Calculated properties

## tetragonal Ag₂BeGeO₄ (I4̄)
r2SCAN + spin-orbit coupling results
remark: The undoped crystal's own electrons and holes change the coefficient by 10 μV/K or more up to 10¹⁹ per cm³ at 900 K, and the second set's often at heavier doping and lower temperature too. Those values, of which some even have their sign reversed, hang on the gap, and on giving electrons and holes the same relaxation time. r2SCAN usually makes a gap too narrow. HSE06 gives these bands a gap of 2.16 eV
intrinsic thermopower at 600 K: -688 uV/K
intrinsic thermopower at 900 K: -469 uV/K

## Li2CuAs (P63/mmc)
r2SCAN + spin-orbit coupling results
remark: The undoped crystal's own electrons and holes change the coefficient by 10 μV/K or more up to 10²¹ per cm³ at 300 K, up to 10²¹ at 600 K and up to 10²¹ at 900 K, and the second set's often at heavier doping and lower temperature too. Those values hang on the overlap, and on giving electrons and holes the same relaxation time. r2SCAN can close a real gap. HSE06 gives these bands no gap
thermopower S (undoped, a direction, 300 K): 32 uV/K
thermopower S (undoped, a direction, 600 K): 50 uV/K
thermopower S (undoped, a direction, 900 K): 59 uV/K
intrinsic c-axis thermopower at 300 K: -19 uV/K
intrinsic c-axis thermopower at 600 K: -38 uV/K
intrinsic c-axis thermopower at 900 K: -54 uV/K

## orthorhombic Ag₅(AsO₄)F₂ (Amm2)
r2SCAN + spin-orbit coupling results
remark: The undoped crystal's own electrons and holes change the coefficient by 10 μV/K or more up to 10²⁰ per cm³ at 300 K, up to 10²⁰ at 600 K and up to 10²¹ at 900 K, and the second set's often at heavier doping and lower temperature too. Those values, of which some even have their sign reversed, hang on the gap, and on giving electrons and holes the same relaxation time. r2SCAN usually makes a gap too narrow. HSE06 gives these bands a gap of 1.15 eV
thermopower S (undoped, a direction, 300 K): -31 uV/K
thermopower S (undoped, a direction, 600 K): -28 uV/K
thermopower S (undoped, a direction, 900 K): -39 uV/K
thermopower S (undoped, b direction, 300 K): -166 uV/K
thermopower S (undoped, b direction, 600 K): -136 uV/K
thermopower S (undoped, b direction, 900 K): -129 uV/K

## orthorhombic SrLaAgSe₂S (Cmcm)
r2SCAN + spin-orbit coupling results
thermopower S (undoped, a direction, 900 K): -428 uV/K
thermopower S (undoped, b direction, 900 K): -91 uV/K
intrinsic c-axis thermopower at 900 K: -507 uV/K